Calculated properties

formula  space group  case  functional  remark  result
alpha-TiO  C2/m  -  PBEsol+DMFT  -  coefficient of the T-linear term in the electronic heat capacity 1.734 mJ/(mol K²)
YMgGaS4  Imma, No. 74  -  DFT-r2SCAN  -  constant-volume heat capacity at 50 K 33.6 J/(mol K); constant-volume heat capacity at 100 K 88.9 J/(mol K); constant-volume heat capacity at 200 K 142.1 J/(mol K); constant-volume heat capacity at 298 K 158.2 J/(mol K); constant-volume heat capacity at 600 K 170.1 J/(mol K); constant-volume heat capacity at 1000 K 172.9 J/(mol K)
C15 RbBi2  -  -  r²SCAN+rVV10  -  phonon entropy at 50 K 45.6 J/(mol K); phonon entropy at 100 K 90.6 J/(mol K); phonon entropy at 200 K 140.7 J/(mol K); phonon entropy at 298 K 170.1 J/(mol K); phonon entropy at 600 K 222.3 J/(mol K); phonon entropy at 1000 K 260.4 J/(mol K)
Sb2As3Se9  P2_1/c, No. 14  -  r²SCAN+rVV10, harmonic, at constant volume  -  constant-volume heat capacity at 298 K (r2SCAN, harmonic approximation) 333 J/(mol K)
Fe2Ni5Zn  I4/mmm  -  DFT-r2SCAN  -  E_above_hull 55 meV atom⁻¹; energy of cohesion 4.36 eV atom⁻¹; N(EF) 0.65 per eV per atom; unrenormalised electronic heat capacity coefficient 12.16 mJ/(mol K²); mass density 8.80 g/cm³
Pd7Pt3Cu2  P2/m, No. 10  -  DFT-r2SCAN  -  E_above_hull 94 meV atom⁻¹; energy of cohesion 4.45 eV atom⁻¹; N(EF) 1.23 per eV per atom; unrenormalised electronic heat capacity coefficient 34.8 mJ/(mol K²); mass density 13.71 g/cm³; formation energy with SOC 0.014 eV atom⁻¹
MgZnGe  P4/nmm, No. 129  -  DFT-r2SCAN  -  E_above_hull 61 meV atom⁻¹; energy of cohesion 2.47 eV atom⁻¹; N(EF) 0.22 per eV per atom; unrenormalised electronic heat capacity coefficient 1.56 mJ/(mol K²); mass density 5.01 g/cm³
Ti2W3CN4  P3m1  -  PBEsol+DMFT  -  coefficient of the T-linear term in the electronic heat capacity 14.15 mJ/(mol K²)
BaAu3  Pmmm, No. 47  -  DFT-r2SCAN  -  E_above_hull 40 meV atom⁻¹; energy of cohesion 3.69 eV atom⁻¹; N(EF) 0.24 per eV per atom; unrenormalised electronic heat capacity coefficient 2.32 mJ/(mol K²); mass density 10.85 g/cm³; formation energy with SOC -0.600 eV atom⁻¹
LaCoNiP2  I-4m2, No. 119  biaxially strained by +2% in the (001) plane, cell otherwise fixed  PBEsol+DMFT  -  coefficient of the T-linear term in the electronic heat capacity 20.850 mJ/(mol K²)
ordered Sr0.5Ca0.5Sn3  P-6m2, No. 187  -  DFT-r2SCAN  -  E_above_hull 91 meV atom⁻¹; energy of cohesion 3.27 eV atom⁻¹; N(EF) 0.44 per eV per atom; unrenormalised electronic heat capacity coefficient 4.16 mJ/(mol K²); mass density 6.11 g/cm³; formation energy with SOC -0.340 eV atom⁻¹
anti-ThCr2Si2-type Er2BiO2  -  -  DFT-r2SCAN  4f levels left out  E_above_hull 0.0 meV atom⁻¹; N(EF) 0.11 per eV per atom; unrenormalised electronic heat capacity coefficient 1.30 mJ/(mol K²); mass density 9.82 g/cm³; formation energy with SOC -2.991 eV atom⁻¹